First-principles data

In1 S4 Sn1 Zn1 [Imma]; DFT (r2SCAN); energy above hull (E$_{hull}$) 87 meV atom⁻¹; cohesion energy 3.35 eV atom⁻¹; Fermi-level density of states 0.28 per eV per atom; band-structure Sommerfeld coefficient γ$_{band}$ 4.62 mJ/(mol K²); ρ$_{calc}$ 4.59 g/cc; DFT+SOC formation energy -0.639 eV atom⁻¹
Al1 Ge1 Mg2 [P2$_{1}$/m]; DFT (r2SCAN); energy above hull (E$_{hull}$) 172 meV atom⁻¹; cohesion energy 2.82 eV atom⁻¹; Fermi-level density of states 0.21 per eV per atom; band-structure Sommerfeld coefficient γ$_{band}$ 1.96 mJ/(mol K²); ρ$_{calc}$ 3.19 g/cc
Mo3 Ti1 V1 [Cmcm]; DFT (r2SCAN); energy above hull (E$_{hull}$) 35 meV atom⁻¹; cohesion energy 5.36 eV atom⁻¹; Fermi-level density of states 0.90 per eV per atom; band-structure Sommerfeld coefficient γ$_{band}$ 10.60 mJ/(mol K²); ρ$_{calc}$ 8.50 g/cc
Hf3 Pt1 Ru2 [P4/mmm]; DFT (r2SCAN); energy above hull (E$_{hull}$) 103 meV atom⁻¹; cohesion energy 7.11 eV atom⁻¹; Fermi-level density of states 0.58 per eV per atom; band-structure Sommerfeld coefficient γ$_{band}$ 8.16 mJ/(mol K²); ρ$_{calc}$ 14.91 g/cc; DFT+SOC formation energy -0.883 eV atom⁻¹
Al1 La1 Rh2 Ti1 [I$\bar{4}$m2]; DFT (r2SCAN); energy above hull (E$_{hull}$) 60 meV atom⁻¹; cohesion energy 5.45 eV atom⁻¹; Fermi-level density of states 0.88 per eV per atom; band-structure Sommerfeld coefficient γ$_{band}$ 10.35 mJ/(mol K²); ρ$_{calc}$ 7.23 g/cc
Ge1 Sb3 Ti5 [P6$_{3}$/mcm]; DFT (r2SCAN); energy above hull (E$_{hull}$) 0.0 meV atom⁻¹; cohesion energy 4.51 eV atom⁻¹; Fermi-level density of states 0.60 per eV per atom; band-structure Sommerfeld coefficient γ$_{band}$ 12.69 mJ/(mol K²); ρ$_{calc}$ 6.97 g/cc; DFT+SOC formation energy -0.630 eV atom⁻¹
K4 Np3 Pa1 S8 [R$\bar{3}$m]; r²SCAN+rVV10; energy above hull (E$_{hull}$) 17 meV atom⁻¹; cohesion energy 5.01 eV atom⁻¹; Fermi-level density of states 0.28 per eV per atom; band-structure Sommerfeld coefficient γ$_{band}$ 10.4 mJ/(mol K²); ρ$_{calc}$ 5.30 g/cc; DFT+SOC formation energy -1.828 eV atom⁻¹
In1 La1 Ru1 [C2/m]; DFT (r2SCAN); energy above hull (E$_{hull}$) 9 meV atom⁻¹; cohesion energy 4.69 eV atom⁻¹; Fermi-level density of states 0.63 per eV per atom; band-structure Sommerfeld coefficient γ$_{band}$ 4.47 mJ/(mol K²); ρ$_{calc}$ 8.22 g/cc
Hf1 Ni2 Si2 [P4/nmm]; DFT (r2SCAN); energy above hull (E$_{hull}$) 7 meV atom⁻¹; cohesion energy 5.77 eV atom⁻¹; Fermi-level density of states 0.36 per eV per atom; band-structure Sommerfeld coefficient γ$_{band}$ 4.30 mJ/(mol K²); ρ$_{calc}$ 8.80 g/cc; DFT+SOC formation energy -0.765 eV atom⁻¹
Br8 Cs2 Pu3 [C2/m]; r²SCAN+rVV10; energy above hull (E$_{hull}$) 48 meV atom⁻¹; cohesion energy 3.74 eV atom⁻¹; Fermi-level density of states 0.31 per eV per atom; band-structure Sommerfeld coefficient γ$_{band}$ 9.4 mJ/(mol K²); ρ$_{calc}$ 5.36 g/cc; DFT+SOC formation energy -1.796 eV atom⁻¹
La3Ti2O7 [I4/mmm]; DFT (r2SCAN); energy above hull (E$_{hull}$) 73 meV atom⁻¹; cohesion energy 6.82 eV atom⁻¹; Fermi-level density of states 0.32 per eV per atom; band-structure Sommerfeld coefficient γ$_{band}$ 9.1 mJ/(mol K²); ρ$_{calc}$ 6.56 g/cc
Ag1 Ca3 Cu3 [C2/m]; DFT (r2SCAN); energy above hull (E$_{hull}$) 39 meV atom⁻¹; cohesion energy 3.10 eV atom⁻¹; Fermi-level density of states 0.48 per eV per atom; band-structure Sommerfeld coefficient γ$_{band}$ 7.84 mJ/(mol K²); ρ$_{calc}$ 4.43 g/cc
Ca1 Sc6 Se8 [Fm$\bar{3}$m]; DFT (r2SCAN); energy above hull (E$_{hull}$) 56 meV atom⁻¹; cohesion energy 5.02 eV atom⁻¹; Fermi-level density of states 0.38 per eV per atom; band-structure Sommerfeld coefficient γ$_{band}$ 13.7 mJ/(mol K²); ρ$_{calc}$ 4.77 g/cc
Cu2 In4 La1 [Pnma]; DFT (r2SCAN); energy above hull (E$_{hull}$) 31 meV atom⁻¹; cohesion energy 3.38 eV atom⁻¹; Fermi-level density of states 0.31 per eV per atom; band-structure Sommerfeld coefficient γ$_{band}$ 5.11 mJ/(mol K²); ρ$_{calc}$ 7.96 g/cc
Ga1 V1 Zr1 [Pnma]; DFT (r2SCAN); energy above hull (E$_{hull}$) 28 meV atom⁻¹; cohesion energy 4.86 eV atom⁻¹; Fermi-level density of states 0.49 per eV per atom; band-structure Sommerfeld coefficient γ$_{band}$ 3.45 mJ/(mol K²); ρ$_{calc}$ 6.66 g/cc
ordered CaGa$_{0.75}$Al$_{0.25}$ [Pmm2]; DFT (r2SCAN); energy above hull (E$_{hull}$) 18 meV atom⁻¹; cohesion energy 3.02 eV atom⁻¹; Fermi-level density of states 0.45 per eV per atom; band-structure Sommerfeld coefficient γ$_{band}$ 2.10 mJ/(mol K²); ρ$_{calc}$ 3.14 g/cc